DFT results

r2SCAN predicts that CaCuSi (P63/mmc, No. 194) has a hyperbolic bandwidth of 0.24 eV and an average interband ε₂ between 800 and 2500 nm of 16.
r2SCAN gives Ti3Mo2Ir (Cmmm) a hyperbolic bandwidth of 0.00 eV and an average interband ε₂ between 800 and 2500 nm of 36.